At the r2SCAN level, C15 Pt2Sr shows a ħω_max of 23 meV.
At the r2SCAN level, LaBi4AgS8 in R3m shows a lowest zone-centre optic mode frequency (negative when imaginary) of 35.37 1/cm.
At the r2SCAN level, ilmenite-type MnO3Sn shows a maximum local moment m_max of 4.16 μ_B, a Js of 0.00 T and an energy change from FM to the most stable non-FM ordering of -20 meV per magnetic atom.
According to r2SCAN, tetragonal BiCuPd2 in P4/mmm has a calculated E_gap with SO coupling of 0.00 eV.
According to r2SCAN, tetragonal GeSe4Zn2 in I-4 has an ordinary refractive index of 2.673 and a refractive index nc (E ∥ c) of 2.688.
According to r2SCAN, monoclinic Ge4NiRh3 in Pm has a bulk elastic modulus of 168 GPa.
According to r2SCAN, cubic CaInMgSc in F-43m has a stiffness coefficient c11 of 65.9 GPa, a stiffness coefficient c12 of 37.9 GPa and a stiffness coefficient c44 of 49.5 GPa.
According to r2SCAN, tetragonal AuGa4Ge3Sr2 in P-4m2 has a number of 4s electrons per germanium atom in filled states of 1.4, a Ge 4s-band center vs. EF (occupied states) of -8.76 eV, a number of 4p electrons per germanium atom in filled states of 3.0 and a Ge 4p-band center vs. EF (occupied states) of -3.58 eV.
At the r2SCAN level, a (100) slab of β-Hf (Hf termination above Hf) shows an outward relaxation of surface Hf atoms relative to the slab center of -0.10 Å.
According to r2SCAN+SOC, cubic CoMnSb in Fm-3m has an orbital moment of Co for a-axis magnetisation of 0.028 μ_B.
At the HISS level, Sr2Mg3O5 in Immm (+1.6% uniaxial strain along [001]) shows a lowest zone-centre optic mode frequency (negative when imaginary) of -90.75 1/cm.
According to r2SCAN, rhombohedral Ag4O12Sn3Zn4 in R3m has a calculated band gap Eg of 0.83 eV.
According to HSE06, a (001) slab of tetragonal Co8Ga in I4/mmm (t_film = 5.2 Å) has a calculated band gap Eg of 0.00 eV.
According to r2SCAN, tetragonal CaPdSr3 in I4mm has an electronic DOS in a window of about ±0.2 eV centered on the Fermi energy of 0.730 states/eV per atom, an arithmetic mean of the Voigt and Reuss shear moduli of 11.02 GPa, a VRH Young's modulus of 27.24 GPa, an elastic modulus C11 of 38.83 GPa, an elastic modulus C12 of 10.94 GPa and an elastic modulus C13 of 9.03 GPa.
At the r2SCAN level, BaAu4Bi in F-43m shows an average Bader volume per Ba atom of 23.0 Å^3, an average Bader volume per Au atom of 21.8 Å^3 and an average Bader volume per Bi atom of 28.2 Å^3.
According to r2SCAN+rVV10, orthorhombic Sb2S3(101)/tetragonal CuGaSe2(110), fit 2 has a work of separation of 0.288 J/m2, a d_min (film–substrate) of 2.27 Å and a potential step due to the interface dipole of -0.255 eV.
According to r2SCAN, IrAg2Sn8 in P-1 has a heat of formation of 0.05 eV atom⁻¹.
At the r2SCAN shifted to the HSE06 gap level, Cs3CuCd2F9 in C2/m shows a 589 nm refractive index for polarization 27° off the c-axis of 1.56, an index of refraction along b at a wavelength of 589 nm of 1.56 and a refractive index n at 28° from [100] (λ = 589 nm) of 1.57.
According to r2SCAN, hexagonal LiMo2O8Tl3 in P6_3mc has a maximum phonon wavenumber of 979 1/cm, a ⟨ωph⟩ of 306 1/cm, a θD (from mean phonon frequency) of 588 K, a maximum phonon gap of 257 1/cm, a zero-point energy correction of 57.0 meV/atom and a specific isochoric heat capacity cv at T = 298 K of 0.295 J/(g K).
At the r2SCAN level, tetragonal LiCm5S8 in I-4 shows a hole effective mass mh* in the (001) plane of 0.41 m₀ and a c-axis hole effective mass of 2.4 m₀.
According to r2SCAN, monoclinic HfNiSi2Ta in C2/m has a heat of formation of -0.78 eV atom⁻¹.
According to r2SCAN+rVV10, P4/mbm Hf3Ge2(100) on Fm-3m RbBr(110) (remark: this method failed a lab check: work of separation) has a work of separation of 0.92 J/m2.
According to SevenNet-l3i5 (machine-learned potential), rhombohedral Al2AsGa3N4 in R3m (remark: doubtful: it relaxed to a cell whose proportions differ from the given one's by over 8%) has an arithmetic mean of the Voigt and Reuss shear moduli of 48.89 GPa, a VRH Young's modulus of 128.9 GPa, an elastic modulus C11 of 217.7 GPa, an elastic modulus C12 of 79.31 GPa, an elastic modulus C13 of 66.01 GPa and an elastic modulus C33 of 208.6 GPa.
At the HSE06 level, amorphous Si44Ta32Y24 oxide (remark: a learned potential made the glass) shows a calculated energy gap including band tails of 5.139 eV.